DFT results

YSc₂InN₄ [Pmm2]
functional: DFT (r2SCAN)
reciprocal of the direction-averaged inverse hole effective mass: 0.409 m0